DFT results

formula; symmetry; theory; result
AlNdSrO₄; #63; HSE06 hybrid DFT; unit cell volume (Z = 4) 344.4 Å³
ordered Cd₀.₇₅Zn₀.₂₅S₀.₂₅Te₀.₂₅Se₀.₅; #38; HSE06 hybrid DFT; "unit cell volume 448.8 Å³; number of atoms in the cell 16; volume per atom 28.05 Å³"
33R-carborundum; -; DFT (PBEsol); unit cell volume (hexagonal axes, Z = 33) 692.6 Å³
ordered SrHf₀.₅Zr₀.₅O₃; #123; DFT (PBEsol); "unit cell volume 139.3 Å³; number of atoms in the cell 10; volume per atom 13.93 Å³"
CrTi₇; #65; MS1; "unit cell volume (Z = 2) 264.9 Å³; volume per atom 16.56 Å³"
scandium orthoaluminate; #161; MACE-MPA-0+D3(BJ) (machine-learned potential); unit cell volume (hexagonal axes, 30 atoms) 293.7 Å³
In₄BNP₄; #160; r2SCAN meta-GGA; unit cell volume (hexagonal axes, 30 atoms) 622.4 Å³
WZrSi₄; #3; MACE-MPA-0 (machine-learned potential); "unit cell volume (18 atoms) 267.3 Å³; volume per atom 14.85 Å³"
Ag2PbSeTe2; Cmc21; HSE06 hybrid DFT; unit cell volume (Z = 4) 788.5 Å³
Ti₂Se₂S; #71; DFT (PBEsol); unit cell volume (10 atoms) 182.8 Å³
Y2SbS3; P-3m1; r²SCAN+rVV10; unit cell volume (12 atoms) 325.1 Å³
Cu₂RuCa; #160; r²SCAN+rVV10; "unit cell volume (hexagonal axes) 222.6 Å³; number of atoms in the cell 12"